Computed values

When tetragonal Zr5Te4 (space group No. 87) is calculated with PET-OMat-S (machine-learned potential), the cell volume V (Z = 2) is 457.2 Å³.
When triclinic MgW3O8 (space group No. 2) is calculated with r2SCAN, the cell volume V is 263.8 Å³ and the number of formula units Z is 2.
When orthorhombic MnFe5As3 (space group No. 38) is calculated with PBE, the cell volume V is 228.6 Å³ and the number of formula units Z is 2.
When cubic ZrCu4Mg (space group No. 216) is calculated with HSE12, the cell volume V (24 atoms) is 353.5 Å³.